Computed values

ZrCaSb₂ (R-3m, no. 166), ion: Sb, by: vacancy, directions: 1
functional: a learned potential (on structures that it relaxed and DFT didn't)
diffusion barrier of antimony vacancies along the easiest route, computed with a machine-learning force field (MLFF): 1.34 eV